Calculated properties

1. rhombohedral NaTiNBr (R3m, rhombohedral): PET-OMat-S (machine-learned potential) volume of the conventional unit cell (hexagonal axes, Z = 3) 199.5 Å³
2. KScHf2O6 (Amm2): DFT-PBE volume of the conventional unit cell 275.1 Å³, number of formula units Z 2, volume per atom 13.75 Å³
3. YAlSi (Cmcm): AM05 volume of the conventional unit cell 251.8 Å³, number of formula units Z 4, volume per atom 20.98 Å³
4. β-Cu2HgI4 (I-42m): DFT-PBEsol volume of the conventional unit cell (14 atoms) 444.7 Å³, volume per atom 31.76 Å³
5. cubic Cu2NiSn (Fm-3m, cubic): DFT-PBE volume of the conventional unit cell 225.1 Å³, number of atoms in the cell 16, volume per atom 14.07 Å³
6. rhombohedral Rb4ZnSb2 (R-3m, rhombohedral): DFT-HSE06 volume of the conventional unit cell (hexagonal axes) 1017 Å³, number of formula units Z 3, volume per atom 48.43 Å³
7. ScHfN2 (R-3m): DFT-r2SCAN volume of the conventional unit cell (hexagonal axes) 137.6 Å³, number of formula units Z 3
8. trigonal BaGaAs (P3m1, trigonal): DFT-r2SCAN volume of the conventional unit cell 85.93 Å³, number of formula units Z 1